GFN1-xTB (tight binding) gives NbWS$_{2}$Se$_{2}$ (P$\bar{6}$m2) a volume of the conventional unit cell of 104.3 Å³ and a number of formula units Z of 1.
r2SCAN+rVV10 predicts that C8H12N2O6 (P21/c) has a volume of the conventional unit cell (56 atoms) of 503.4 Å³.
r²SCAN gives ε-Fe2N-type tungsten hemicarbide a volume of the conventional unit cell (9 atoms) of 112.2 Å³.
PBEsol predicts that Fe$_{3}$Ni$_{3}$Ga$_{2}$ (Fmmm) (remark: doubtful: it relaxed to a cell whose proportions differ from the given one's by over 8%) has a volume of the conventional unit cell of 364.5 Å³ and a number of atoms in the cell of 32.
PBEsol predicts that Ag$_{5}$Au$_{3}$Sn (Imm2) has a volume of the conventional unit cell (18 atoms) of 312.8 Å³.
HSE06 gives Sc$_{5}$SeO$_{4}$ (R$\bar{3}$m) a volume of the conventional unit cell (hexagonal axes) of 376.3 Å³ and a number of formula units Z of 3.
PBEsol predicts that antifluorite potassium chloroplatinate (Fm$\bar{3}$m) has a volume of the conventional unit cell (Z = 4) of 916.0 Å³ and a volume per atom of 25.45 Å³.
SG4 predicts that In$_{2}$AlNAs$_{2}$ (P3m1) has a volume of the conventional unit cell (6 atoms) of 130.5 Å³.